Calculated properties

monoclinic Ti2Te3 in C2/m; r2SCAN+rVV10; unit cell volume: 502.6 Å³; number of atoms in the cell: 20
Ag2InAu in P4/mmm; DFT-LDA; unit cell volume: 68.68 Å³; number of atoms in the cell: 4; volume per atom: 17.17 Å³
WNi in Pm-3m; revPBE; unit cell volume (Z = 1): 27.41 Å³
cubic Co2SiGe3 in Pn-3m; PET-OMat-S (machine-learned potential); unit cell volume: 174.6 Å³; number of formula units Z: 2
ZrSb2 in I4/mcm; vdW-DF-C09; unit cell volume (12 atoms): 290.1 Å³
Mg2Cd3Se5 in R-3m; HSE06 hybrid DFT; unit cell volume (hexagonal axes): 659.8 Å³; number of atoms in the cell: 30
trigonal Bi2Sn2Te5 in P-3m1; rVV10; unit cell volume (Z = 1): 316.1 Å³; volume per atom: 35.13 Å³
fluorite CdF2; MS2; unit cell volume (Z = 4): 156.8 Å³
rhombohedral Pu3CeK4S8 in R-3m; r2SCAN+rVV10; unit cell volume (hexagonal axes, 48 atoms): 1299 Å³
monoclinic NiSrSi2 in C2/m; HSE06 hybrid DFT; unit cell volume (Z = 2): 151.6 Å³; volume per atom: 18.95 Å³
CaF2-type Ga2Pt; PET-OMat-S (machine-learned potential); unit cell volume (12 atoms): 218.2 Å³
orthorhombic SbF3 in Aea2; PBE0; unit cell volume: 571.2 Å³; number of formula units Z: 8; volume per atom: 17.85 Å³
trigonal PtSn2S6 in P-3m1; PBE+D3(BJ); unit cell volume: 187.1 Å³; number of formula units Z: 1
γ-SeO2; r2SCAN+rVV10; unit cell volume: 333.6 Å³; number of formula units Z: 8; volume per atom: 13.90 Å³
Nb4Ga3 in P6/mmm; DFT-LDA; unit cell volume (Z = 1): 110.9 Å³
tetragonal CdAuSc in P4/mmm; PET-OMAD-S (machine-learned potential); unit cell volume (6 atoms): 114.4 Å³